{"compound": "hexagonal Pd2Te", "space_group": "No. 194", "method": "DFT (LDA)", "remark": "doubtful: it includes the strain energy of another functional's geometry", "energy of formation [eV/atom]": -0.22}
{"compound": "trigonal AlGeP", "space_group": "No. 156", "method": "DFT-r2SCAN", "volume [Å³/atom]": 21.4}
{"compound": "trigonal ZnAl3ON3", "space_group": "No. 156", "system": "temperature: 300, grain: 20", "method": "Boltzmann equation in PET-MAD, on a structure that the potential relaxed and DFT didn't", "mean lattice thermal conductivity in grains of 20 nm at 300 K by the Boltzmann equation in a learned potential [W/(m K)]": 14.65}
{"compound": "tetragonal AgHg2AlTe4", "space_group": "No. 121", "system": "pressure: 3 GPa", "method": "PET-OMat-S (machine-learned potential)", "lowest optical phonon at the zone centre (negative if imaginary) [cm⁻¹]": 17.21}